Computed values

We ran r2SCAN+rVV10 on PuLaRbCl6 (P-31c) and found that its μ_0M_s is 0.22 T.
When Sn3Pt12W (P4/mmm) is calculated with DFT-r2SCAN, the μ_0M_s is 0.045 T and the spin polarization at the Fermi level is 26 %.
We ran DFT-r2SCAN on Ti5Te (P-62m) and found that its μ_0M_s is 0.015 T and its spin polarization at the Fermi level is 3 %.
We ran DFT-r2SCAN on Co5FeTi4 (P4/mmm) and found that its μ_0M_s is 0.75 T and its spin polarization at the Fermi level is 57 %.
We ran r2SCAN+rVV10 on AmKCs2Cl6 (Fm-3m) and found that its μ_0M_s is 0.20 T.
When FeCrNb (Amm2) is calculated with DFT-r2SCAN, the μ_0M_s is 0.12 T and the spin polarization at the Fermi level is -18 %.
We ran r2SCAN+U on BaNpMoO6 (C2) and found that its μ_0M_s is 0.23 T.
We ran r2SCAN+U on TiCeKO4 (P4/nmm) and found that its μ_0M_s is 0.12 T.